First-principles data

RbKReBr$_{6}$ in P-31c
functional: r²SCAN+rVV10
volume of the unit cell: 633.8 Å³
number of formula units Z: 2

MgZn$_{4}$SeTe$_{4}$ in Imm2
functional: PET-MAD-S 1.6+D3(BJ) (machine-learned potential)
unit cell volume: 553.8 Å³
number of formula units Z: 2

MoCu$_{3}$S$_{4}$ in Ima2
functional: PBEsol
unit cell volume (32 atoms): 566.9 Å³
volume per atom: 17.72 Å³

Pd$_{8}$As in Cmmm
functional: r2SCAN
conventional cell volume: 278.3 Å³
number of formula units Z: 2

NdSbSe in P4/nmm
functional: r²SCAN+rVV10
unit cell volume (Z = 2): 160.6 Å³

CaMg2SbAs in P3m1
functional: PET-OMAD-S+D3(BJ) (machine-learned potential)
cell volume: 120.3 Å³
number of formula units Z: 1
volume per atom: 24.06 Å³

vysotskite (PdS) in P42/m
functional: r2SCAN
volume of the unit cell (Z = 8): 278.1 Å³
volume per atom: 17.38 Å³

LiCoTi$_{2}$F$_{11}$ in C2/m
functional: PBE+U
unit cell volume: 374.1 Å³
number of atoms in the cell: 30

ZrTi$_{2}$N$_{3}$ in Immm
functional: optB88-vdW
cell volume (Z = 2): 127.0 Å³
volume per atom: 10.58 Å³

BaSrCu$_{2}$S$_{2}$F$_{2}$ in P4mm
functional: r2SCAN
cell volume: 142.9 Å³
number of formula units Z: 1
volume per atom: 17.86 Å³

CdHgS2 in R3m
functional: BLYP
unit-cell volume (hexagonal axes): 676.1 Å³
number of formula units Z: 6

Mg$_{3}$ZnGe$_{2}$O$_{8}$ in P-3m1
functional: rigid-ion Morse (force field)
conventional cell volume: 158.2 Å³
number of atoms in the cell: 14

HfGeSi$_{2}$O$_{8}$ in P3m1
functional: PBE
unit cell volume: 254.2 Å³
number of atoms in the cell: 12

Pd$_{3}$NiGe$_{2}$Si$_{2}$ in Pm
functional: MACE-MPA-0 (machine-learned potential)
unit cell volume: 119.1 Å³
number of atoms in the cell: 8

Cu2ZnSnS4 in Pmn21
functional: PET-OMat-S+D3(BJ) (machine-learned potential)
unit-cell volume: 312.5 Å³
number of formula units Z: 2

CsAgBr$_{2}$F in I4/mmm
functional: PBEsol
unit cell volume (Z = 4): 553.8 Å³